Simulation summary

When Ca3TmRh8 [R3m] is calculated with r2SCAN with the coupling to phonons, the electronic heat capacity coefficient calculated with r2SCAN, after any correction for spin-orbit interaction is 48.19 mJ/(mol K²).

We ran r2SCAN with the coupling to phonons on Al4Ge2SiBS4 [P3m1] (spin-orbit: if heavy) and found that its electronic heat capacity coefficient calculated with r2SCAN, after any correction for spin-orbit interaction is 2.51 mJ/(mol K²).

When Sr2PtCu [R3m] is calculated with Eliashberg theory (on r2SCAN's linear response, with PBEsol's spin-orbit correction), the electronic heat capacity coefficient calculated with r2SCAN, after any correction for spin-orbit interaction is 8.52 mJ/(mol K²), the r2SCAN superconducting critical temperature from the anisotropic Eliashberg equations with any spin–orbit coupling (SOC) correction applied is 0.0 K, the electron-phonon interaction constant λ is 0.22, the isotropic Eliashberg Tc is 0.0 K, the product λ⟨ω²⟩ of EPC constant and mean square phonon frequency in r2SCAN, with any SOC correction is 34 meV² and the r2SCAN logarithmically averaged phonon energy ħω_log, with the spin-orbit coupling correction if any is 9.4 meV.

We ran r2SCAN with the coupling to phonons on LiV3B8 [P6/mmm] (spin-orbit: if heavy) and found that its electronic heat capacity coefficient calculated with r2SCAN, after any correction for spin-orbit interaction is 9.99 mJ/(mol K²).

When Ti3PtC2 [P6_3/mmc] is calculated with Eliashberg theory (on r2SCAN's linear response, with PBEsol's spin-orbit correction), the electronic heat capacity coefficient calculated with r2SCAN, after any correction for spin-orbit interaction is 12.47 mJ/(mol K²), the r2SCAN superconducting critical temperature from the anisotropic Eliashberg equations with any spin–orbit coupling (SOC) correction applied is 2.1 K, the electron-phonon interaction constant λ is 0.59, the isotropic Eliashberg Tc (r2SCAN, SOC-corrected where applicable) is 1.9 K, the clean-limit London penetration depth (r2SCAN, with any spin-orbit correction) is 69 nm and the ξ0 (clean limit, r2SCAN + any SOC correction) is 149 nm.

We ran r2SCAN with the coupling to phonons on HoRuSi2 [P2_1/m] and found that its electronic heat capacity coefficient calculated with r2SCAN, after any correction for spin-orbit interaction is 4.84 mJ/(mol K²).

We ran r2SCAN with the coupling to phonons on NiBe3 [P3m1] and found that its electronic heat capacity coefficient calculated with r2SCAN, after any correction for spin-orbit interaction is 3.00 mJ/(mol K²).

We ran r2SCAN with the coupling to phonons on Mg2ZrIn3 [P4/mmm] (spin-orbit: if heavy) and found that its electronic heat capacity coefficient calculated with r2SCAN, after any correction for spin-orbit interaction is 14.01 mJ/(mol K²).